Computed values

wurtz-stannite AgCd2GaS4 / ensemble Monte Carlo (on r²SCAN's valleys corrected by HSE06) / (v_peak − vd(2E_peak))/v_peak for electrons: 35 % / peak electron drift velocity: 1.933 10⁷ cm/s / E-field to attain 90% of max. electron velocity: 44 kV/cm / Monte Carlo electron mobility along the field: 530 cm² V⁻¹ s⁻¹ / field strength at which the electron drift velocity vd peaks: 57 kV/cm / average carrier energy for electrons under a 100 kV/cm applied field: 1.003 eV